crystal; space group; method; remark; result
TaNbAuC; R3̄m, no. 166; r2SCAN; -; "cell volume V (hexagonal axes) 358.3 Å³; number of atoms in the cell 24; volume per atom 14.93 Å³"
C6H6KLiO7; P-1; r²SCAN+rVV10; -; "cell volume V 394.8 Å³; number of formula units Z 2"
Ga4VO8; C2/m; r²SCAN+U; -; cell volume V (26 atoms) 286.0 Å³
InTeS; P21/c; r²SCAN+rVV10; -; cell volume V (Z = 4) 336.7 Å³
YRhPb; P4/nmm, no. 129; PBEsol; -; cell volume V (Z = 2) 135.1 Å³
HfTiO₄; I4₁/amd, no. 141; PET-OMat-S (machine-learned potential); -; "cell volume V 296.2 Å³; number of atoms in the cell 24"
NaCuSnN₂; P4̄m2, no. 115; PBE; -; "cell volume V 80.26 Å³; number of atoms in the cell 5"
Ba₂OsAlO₆; Fm3̄m, no. 225; LAK; "not the ground state; doubtful: a missing or small moment may come from starting with too little spin, or none"; cell volume V (40 atoms) 507.2 Å³
VSn₃; P4₂/mnm, no. 136; PBEsol; -; "cell volume V 362.4 Å³; number of formula units Z 4; volume per atom 22.65 Å³"
Ag₂TaSbO₆; Pbca, no. 61; r²SCAN+rVV10; -; "cell volume V 1014 Å³; number of formula units Z 8"
Y₃Ru₂Ge₇; Cmmm, no. 65; r2SCAN; -; "cell volume V 467.3 Å³; number of formula units Z 2"
H₄Si₅C₂O₈; I4̄, no. 82; r²SCAN+rVV10; -; cell volume V (Z = 2) 600.8 Å³
AgBiSF₂; Cmcm, no. 63; LDA; doubtful: it relaxed to a cell whose proportions differ from the given one's by over 8%; "cell volume V 369.6 Å³; number of atoms in the cell 20; volume per atom 18.48 Å³"
Li₂ScHfN₃; P2/m, no. 10; r2SCAN; -; cell volume V (28 atoms) 288.7 Å³
MnIrSi; Pnma, no. 62; r2SCAN; -; "cell volume V 170.8 Å³; number of atoms in the cell 12; volume per atom 14.23 Å³"
NiZnTi₂O₆; R3, no. 146; rigid-ion Morse (force field); -; "cell volume V (hexagonal axes) 311.2 Å³; number of formula units Z 3"
LiMg₃Pd₄Sb₄; P4̄3m, no. 215; r2SCAN; -; "cell volume V (12 atoms) 246.1 Å³; volume per atom 20.51 Å³"
K₃Pb₂NpSe₆; C2/m, no. 12; r²SCAN+rVV10; -; "cell volume V 724.8 Å³; number of atoms in the cell 24"
GaAs₅; Cc, no. 9; rev-vdW-DF2; -; "cell volume V 567.6 Å³; number of atoms in the cell 24; volume per atom 23.65 Å³"
cubic perovskite LaAlO₃; -; PBE+D3; -; "cell volume V 54.66 Å³; number of formula units Z 1; volume per atom 10.93 Å³"
Ru₃Co; Immm, no. 71; PBEsol; doubtful: it relaxed to a cell whose proportions differ from the given one's by over 8%; "cell volume V 102.7 Å³; number of atoms in the cell 8"
Cu₃In₃Te₄I₄; P4̄, no. 81; r²SCAN+rVV10; -; "cell volume V (Z = 1) 464.4 Å³; volume per atom 33.17 Å³"
lautite (CuAsS); -; r2SCAN; -; cell volume V (12 atoms) 231.2 Å³
RbGeBr3; R3c; HSE06+D3; -; cell volume V (hexagonal axes, Z = 6) 982.5 Å³